r2SCAN+rVV10 run on AgBi3S5 (C2/m) finished: volume of the unit cell (36 atoms) = 879.5 Å³
GGA-PBEsol run on LaIrZn (Pnma) finished: unit-cell volume (12 atoms) = 240.4 Å³
RPBE run on silver aluminum telluride (I-42d) finished: cell volume (16 atoms) = 523.0 Å³
MACE-MPA-0+D3(BJ) (machine-learned potential) run on La2Si2O7 (C2/m) finished: cell volume (22 atoms) = 322.7 Å³